First-principles data

- C$_{13}$H$_{11}$NSSe in P-1: r²SCAN+rVV10 C$_{11}$ 17.1 GPa, C$_{12}$ 7.6 GPa, C$_{13}$ 8.9 GPa, C$_{22}$ 17.7 GPa, C$_{23}$ 13.0 GPa, C$_{33}$ 27.6 GPa
- AlO$_{3}$V in P2$_{1}$/m: r²SCAN+U volume 10.8 A^3/atom
- GaBP2 in P-4m2, +1% uniaxial strain along [001], other dimensions held: optPBE-vdW calculated band-gap energy 0.47 eV
- stack of two ZnSeO$_{3}$(H$_{2}$O) monolayers: r²SCAN+rVV10 (remark: this method failed a lab check: normal stiffness) normal stiffness 57.5 GPa/nm
- BeS$_{3}$Zn$_{2}$ in P3m1, at p = 1 GPa: HISS volume 17.6 A^3/atom
- C$_{6}$H$_{6}$NO$_{6}$PZn in P2$_{1}$/m: r²SCAN+rVV10 electron effective mass m* 13.00 mₑ
- As$_{2}$CaO$_{6}$ in P-31m: HSE06 calculated min. direct gap 6.01 eV, calculated electronic band gap E$_{g}$ with SOC included 5.71 eV
- F$_{4}$Fr$_{2}$Pb in I4/mmm: r²SCAN hole effective mass in the ab plane 0.43 mₑ
- tetragonal ZnIn$_{2}$Te$_{4}$(100) covered by hexagonal YCuO$_{2}$(11-22): r²SCAN+rVV10 with HSE06 band edges valence band offset E$_{v}$(YCuO$_{2}$) − E$_{v}$(ZnIn$_{2}$Te$_{4}$) -0.410 eV, conduction band offset E$_{c}$(YCuO$_{2}$) − E$_{c}$(ZnIn$_{2}$Te$_{4}$) 2.07 eV
- F$_{6}$NbZn in P312: HSE06 calculated band-gap energy 2.35 eV
- SnTe$_{6}$Ti in Pm: rVV10 (remark: without LO-TO splitting) highest phonon wavenumber at q = 0 (without LO–TO splitting) 228 1/cm
- Y5Si3H in P63/mcm, (10-11) surface: r²SCAN γ$_{surf}$ 1.30 J/m^2
- CoRh$_{2}$Zn in Fm-3m: r²SCAN unscreened plasma energy of the conduction electrons 5.14 eV, −Re(ε)/Im(ε) at a wavelength of 633 nm 0.36, solar absorptance of an opaque sample 35 %, visible light transmittance of a 10 nm film 18 %, average interband ε₂ between 800 and 2500 nm 39
- Mo$_{3}$S$_{4}$ in R-3: SOGGA formation energy -0.77 eV per atom
- CeInPt$_{4}$ (100) surface in F-43m, a half layer of Ce termination above 2 Pt: r²SCAN outward relaxation of surface Ce atoms relative to the slab center -0.38 Å
- Al(NO$_{3}$)$_{3}$·6H$_{2}$O in C2/c: r²SCAN+rVV10 electron mass 9° off the c-axis 5.8 mₑ, electron mass parallel to the b-axis 16 mₑ, m$_{n}$* at 9° to the bc-plane normal 35 mₑ
- C$_{11}$H$_{16}$O$_{5}$ in P-1: HSE06 calculated min. direct gap 5.24 eV, calculated electronic band gap E$_{g}$ with SOC included 5.21 eV
- Ra3Al3N5 in C2/c: Boltzmann equation in r²SCAN relative coherence contribution to the lattice thermal conductivity at 300 K (BTE, r2SCAN) 19.91 %, mean relative phonon linewidth at 300 K (r2SCAN) 1.6 %
- CoCuNi$_{2}$Pt$_{4}$ in P4mm: PBEsol (remark: without LO-TO splitting) highest phonon wavenumber at q = 0 (without LO–TO splitting) 257 1/cm
- Sc3Pt4In in R-3m: r²SCAN occupation n_3d per Sc atom 1.8, occupied Sc 3d band center relative to the Fermi level -3.01 eV, occupation n_5d per Pt atom 9.0, occupied Pt 5d band center relative to the Fermi level -3.57 eV, occupation n_5s per In atom 1.2, occupied In 5s band center relative to the Fermi level -6.34 eV
- Al$_2$InRh$_2$NiHf$_3$ in Amm2: r²SCAN total DOS at the Fermi energy calculated with SOC 0.46 per eV per atom
- Cl$_{6}$Fr$_{2}$KLu in Fm-3m: r²SCAN+rVV10 highest NQR transition frequency for Cl 3.09 MHz
- La6NiRuIn2 in R-3: r²SCAN absorptive part of the interband relative permittivity at 0.5 eV 68, absorptive part of the interband relative permittivity at 0.75 eV 48, absorptive part of the interband relative permittivity at 1 eV 32, absorptive part of the interband relative permittivity at 1.25 eV 28, absorptive part of the interband relative permittivity at 1.5 eV 27, absorptive part of the interband relative permittivity at 2 eV 21
- La$_{4}$N$_{2}$S$_{3}$ in C2/c: HSE06 calculated min. direct gap 2.66 eV, calculated electronic band gap E$_{g}$ with SOC included 2.58 eV
- Ge4SeF6 in R3: HSE06+BSE lowest direct exciton binding energy 0.484 eV, E$_{opt}$ (first bright exciton) 3.023 eV, refractive index at 589 nm including excitonic effects 2.829
- Al$_{4}$Mg$_{2}$O$_{18}$Si$_{5}$ in Cccm: r²SCAN shifted to the HSE06 gap direct absorption edge (α = 1 μm⁻¹) 7.84 eV, calculated E$_{onset}$ − E$_{g}$ 1.12 eV, direct absorption edge (α = 10 μm⁻¹) 8.57 eV, direct contribution to the absorption coefficient at 589 nm 0.00 per μm, photovoltaic efficiency limit of a 0.5 μm film from direct optical transitions 0.0 %
- Pnma LaYO3(100) on P-4m2 AlInP2(001) [zincblende (100)]: r²SCAN+rVV10 with HSE06 band edges valence band offset E$_{v}$(LaYO$_{3}$) − E$_{v}$(AlInP$_{2}$) -2.39 eV, conduction band offset E$_{c}$(LaYO$_{3}$) − E$_{c}$(AlInP$_{2}$) 1.78 eV
- Li2BiIO5 in P-1: r²SCAN calculated band-gap energy 2.31 eV
- Cd$_{3}$Mg$_{2}$Se$_{3}$Te$_{2}$ in R3m, -4.5% biaxial strain in (10-10), no Poisson relaxation: r²SCAN average nearest-neighbor distance 2.580 Å, min. Mg–1NN distance 2.486 Å, d$_{max}$ from Mg to its first coordination shell 2.671 Å
- La$_{3}$Pd$_{2}$Ru in P4/mmm: r²SCAN N_5d(E$_{F}$) of La in states/(eV·La atom) 0.50, N_4f(E$_{F}$) of La in states/(eV·La atom) 0.056, N_4d(E$_{F}$) of Ru in states/(eV·Ru atom) 0.41, N_4d(E$_{F}$) of Pd in states/(eV·Pd atom) 0.11
- Sc3Fe7Cu2 in R-3m: r²SCAN total magnetic moment per atom 1.22 μ_B/atom
- Mn$_{5}$NbRu$_{4}$ in Cmmm: r²SCAN maximum local magnetic moment 3.49 μ_B, magnetization 0.00 T, absolute spin polarisation at the Fermi level 0.00 %